Crystal & Space group & Functional & Remark & Result \\
\hline
Cd2Hg3S2Te3 & R3m & DFT-r2SCAN & - & conventional cell volume (hexagonal axes) 939.4 Å³; number of formula units Z 3 \\
SnSi3 & P-4m2 & MACE-MPA-0 (machine-learned potential) & - & unit cell volume 95.91 Å³; number of formula units Z 1; volume per atom 23.98 Å³ \\
Mg3Y3RhCuZn & P-62m & DFT-PBEsol & - & unit cell volume (18 atoms) 375.7 Å³; volume per atom 20.87 Å³ \\
Co$_2$GePt$_2$Si$_3$ & Pm & SevenNet-l3i5 (machine-learned potential) & - & unit cell volume 110.1 Å³; number of atoms in the cell 8 \\
La2MgRhO6 & P21/c & DFT-PBE & - & cell volume (Z = 2) 252.0 Å³ \\
Cd2SSe & P4/mmm & PBEsol+D3 & - & cell volume V 83.47 Å³; number of atoms in the cell 4 \\
CdHg$_2$MgTe$_4$ & I-42m & r2SCAN+rVV10 & - & cell volume V 549.4 Å³; number of formula units Z 2; volume per atom 34.34 Å³ \\
CuAu-ordered Ga2PAs & P-4m2 & GFN1-xTB (tight binding) & - & volume of the unit cell 92.76 Å³; number of formula units Z 1 \\
TiSn2 & Fddd & r2SCAN+SOC & - & conventional cell volume 501.3 Å³; number of atoms in the cell 24; volume per atom 20.89 Å³ \\
AlS & I4/mmm & PET-OMAD-S (machine-learned potential) & - & cell volume (8 atoms) 136.3 Å³ \\
FeGeN2 & P63/mmc & OFR2 & - & cell volume V (Z = 2) 81.03 Å³ \\
Se$_4$TeZr & C2/m & HSE06+D3(BJ) & - & conventional cell volume (12 atoms) 298.0 Å³ \\
AgCl$_9$K$_3$Ni$_2$ & P-3m1 & r2SCAN+U & - & unit-cell volume (15 atoms) 354.8 Å³; volume per atom 23.65 Å³ \\
AgS$_2$Sb & P4mm & MS2 & - & unit-cell volume 87.04 Å³; number of atoms in the cell 4 \\
Ag$_3$As$_2$FeO$_8$ & C2/m & r2SCAN+U & - & cell volume V 359.0 Å³; number of atoms in the cell 28 \\
BN$_4$SbSi & R3 & DFT-PBEsol & - & unit cell volume (hexagonal axes) 308.9 Å³; number of atoms in the cell 21; volume per atom 14.71 Å³ \\
B$_2$MgS$_3$Se & Cm & DFT (LDA) & - & unit cell volume (14 atoms) 237.4 Å³ \\
NPtY & F-43m & r2SCAN+D4 & - & unit cell volume 187.9 Å³; number of atoms in the cell 12 \\
FeLuTe$_3$ & Pm-3m & DFT (LDA) & doubtful & unit cell volume 123.7 Å³; number of atoms in the cell 5 \\
SiGeS2Se2 & P21/m & PBE+D3(BJ) & - & unit cell volume 242.2 Å³; number of formula units Z 2 \\
CuMgSm & P-62m & DFT-r2SCAN & - & unit cell volume (9 atoms) 198.7 Å³ \\
Ag3Cu3In2 & Pm & DFT (LDA) & - & unit cell volume (8 atoms) 122.1 Å³ \\
O$_4$SiTi & I-4 & DFT-r2SCAN & - & unit cell volume 247.9 Å³; number of formula units Z 2 \\
BGaNP & Pmc2$_1$ & DFT-PBEsol & - & unit cell volume (Z = 2) 93.64 Å³ \\
Ge$_5$PbSi$_2$ & P3m1 & PET-OMat-S (machine-learned potential) & - & volume of the unit cell (8 atoms) 199.9 Å³ \\
ThGeO4 & I41/a & DFT-r2SCAN & - & volume of the unit cell (24 atoms) 306.5 Å³ \\
Au$_3$Cu$_2$Sn & Cmmm & BEEF-vdW & - & unit cell volume (Z = 2) 211.4 Å³; volume per atom 17.62 Å³ \\
GaY$_2$Zn & P4/mmm & MACE-MPA-0 (machine-learned potential) & - & unit cell volume (Z = 1) 91.78 Å³ \\
SrCaCdF6 & P4/nmm & DFT-r2SCAN & - & unit cell volume 254.7 Å³; number of formula units Z 2 \\
Pt6TiSi2 & P-6 & PET-OMat-S (machine-learned potential) & - & cell volume V (9 atoms) 136.8 Å³ \\
AsBaPd & P-6m2 & r2SCAN+SOC & - & volume of the conventional unit cell (Z = 1) 78.63 Å³ \\
Pb2PoTe & R-3m & r2SCAN+rVV10 & - & unit cell volume (hexagonal axes) 422.3 Å³; number of formula units Z 3 \\